Computed values

With r²SCAN, we obtain for Zr<sub>4</sub>NbN<sub>4</sub> (I4/m, tetragonal) a relative spread of the superconducting gap over the Fermi surface (r2SCAN, with any SOC correction) of 49 %, a r2SCAN London penetration depth λ<sub>L</sub> in the clean limit, including any SOC correction of 66 nm, a clean-limit coherence length (r2SCAN, with any SOC correction) of 225 nm, a λ × mean-squared phonon energy from r2SCAN (SOC correction included, if any) of 797 meV² and an ω<sub>log</sub> (r2SCAN, with any SOC correction) of 31.1 meV.